Computed values

At the Eliashberg theory (on r²SCAN's linear response, with PBEsol's spin-orbit correction) level, HgZn2Zr2 (space group P4/mbm) shows a Sommerfeld constant from r2SCAN with any spin-orbit coupling correction included of 4.02 mJ/(mol K²), an anisotropic Eliashberg Tc (r2SCAN, with any spin-orbit correction) of 0.0 K, a λ of 0.22, a superconducting transition temperature from isotropic Eliashberg theory of 0.0 K, a product λ⟨ω²⟩ of EPC constant and mean square phonon frequency in r2SCAN, with any SOC correction of 50 meV² and an α²F-weighted log-average phonon energy from r2SCAN, including any correction for SOC of 10.7 meV.
According to r²SCAN with the coupling to phonons, B8 AlP has a Sommerfeld constant from r2SCAN with any spin-orbit coupling correction included of 0.52 mJ/(mol K²).